1. tetragonal BaClI (#129): DFT-PBE volume of the conventional unit cell (6 atoms) 221.3 Å³
2. hexagonal TiCu2Al (#194): r2SCAN+D3(BJ)-ATM volume of the conventional unit cell (8 atoms) 109.6 Å³
3. rhombohedral SrUO4 (strontium monouranate) (#166): DFT-r2SCAN volume of the conventional unit cell (hexagonal axes) 247.0 Å³, number of formula units Z 3, volume per atom 13.72 Å³
4. tetragonal SiC3 (#115): DFT-PBEsol volume of the conventional unit cell 31.87 Å³, number of formula units Z 1
5. monoclinic CoZrNb2O8 (#3): PBE+U volume of the conventional unit cell (Z = 1) 145.1 Å³
6. GaSe2 (P-1): rVV10 volume of the conventional unit cell 158.3 Å³, number of formula units Z 2
7. tetragonal Pb2NbO4 (#139): MACE-MPA-0 (machine-learned potential) volume of the conventional unit cell (Z = 2) 221.3 Å³, volume per atom 15.81 Å³
8. TaMo (Cmmm): DFT-PBEsol volume of the conventional unit cell (4 atoms) 65.40 Å³, volume per atom 16.35 Å³
9. rhombohedral ZnInAlO4 (#160): DFT-r2SCAN volume of the conventional unit cell (hexagonal axes) 234.8 Å³, number of formula units Z 3
10. tetragonal InAl3Sb4 (#121): PET-OMAD-S (machine-learned potential) volume of the conventional unit cell (16 atoms) 485.3 Å³
11. tetragonal CdBeSSe (#115): PET-MAD-S 1.6 (machine-learned potential) volume of the conventional unit cell 166.2 Å³, number of atoms in the cell 8, volume per atom 20.78 Å³
12. rhombohedral In4AlN3As2 (#160): PET-OMat-S (machine-learned potential) volume of the conventional unit cell (hexagonal axes, Z = 3) 578.4 Å³
13. B2 rhodium aluminide: DFT-r2SCAN volume of the conventional unit cell 26.40 Å³, number of atoms in the cell 2, volume per atom 13.20 Å³
14. α-yttrium sulfofluoride (#129): r2SCAN+rVV10 volume of the conventional unit cell 96.30 Å³, number of formula units Z 2
15. orthorhombic CaInAlS4 (#63): PET-MAD-S 1.6 (machine-learned potential) volume of the conventional unit cell 677.3 Å³, number of formula units Z 4
16. orthorhombic InGaBr4 (#52): r2SCAN+rVV10 volume of the conventional unit cell 784.1 Å³, number of formula units Z 4, volume per atom 32.67 Å³
17. rhombohedral SrPdAs2O6 (#160): DFT-PBEsol volume of the conventional unit cell (hexagonal axes, 30 atoms) 494.0 Å³
18. rhombohedral CaCuZnMnSe4 (#160): DFT-r2SCAN volume of the conventional unit cell (hexagonal axes, Z = 3) 564.2 Å³
19. trigonal PbCd2Se2Te (#156): SCAN+rVV10 volume of the conventional unit cell 156.9 Å³, number of atoms in the cell 6
20. cubic W3Al (#223): DFT-r2SCAN volume of the conventional unit cell (8 atoms) 122.9 Å³
21. tetragonal Ni5InP (#123): DFT (LDA) volume of the conventional unit cell (Z = 1) 81.91 Å³
22. tetragonal Rh2Ni2AsP (#99): DFT-r2SCAN volume of the conventional unit cell 74.84 Å³, number of formula units Z 1
23. monoclinic Mn2Fe2NiBi4 (#12): DFT-r2SCAN volume of the conventional unit cell (Z = 2) 382.5 Å³, volume per atom 21.25 Å³
24. cubic MgRu2 (#227): DFT-PBEsol volume of the conventional unit cell (24 atoms) 374.2 Å³, volume per atom 15.59 Å³